DFT-PBE predicts that tetragonal SrC2 (I4/mmm) has a cell volume of 115.8 Å³ and a number of atoms in the cell of 6.
DFT-PBE gives MgCdTe2 (I-42d) a cell volume of 565.3 Å³, a number of formula units Z of 4 and a volume per atom of 35.33 Å³.
MACE-MPA-0 (machine-learned potential) predicts that Ru2CSi (P21) has a cell volume of 98.72 Å³, a number of formula units Z of 2 and a volume per atom of 12.34 Å³.
rev-vdW-DF2 predicts that CrOCl (Pmmn) has a cell volume of 94.54 Å³ and a number of atoms in the cell of 6.
hybrid DFT (HSE06) predicts that V2AuAl (I4/mmm) has a cell volume of 114.0 Å³ and a number of atoms in the cell of 8.
DFT (r2SCAN) predicts that Ti2NiP2 (Pmn21) has a cell volume of 140.5 Å³ and a number of atoms in the cell of 10.
DFT-PBE gives MgAg2 (Cmcm) a cell volume of 218.4 Å³ and a number of atoms in the cell of 12.
DFT (r2SCAN) predicts that HfZr2S (P-6m2) has a cell volume of 83.64 Å³, a number of atoms in the cell of 4 and a volume per atom of 20.91 Å³.
SCAN gives CoAl2 (Fm-3m) a cell volume of 174.8 Å³ and a number of atoms in the cell of 12.
MACE-MPA-0 (machine-learned potential) gives Pt4Si (P4/nmm) a cell volume (10 atoms) of 156.4 Å³ and a volume per atom of 15.64 Å³.
DFT (r2SCAN) predicts that Pt4CuGa (C2/m) has a cell volume (Z = 2) of 172.4 Å³.
DFT (r2SCAN) predicts that ThMoSi2 (Pnma) has a cell volume of 305.4 Å³, a number of formula units Z of 4 and a volume per atom of 19.09 Å³.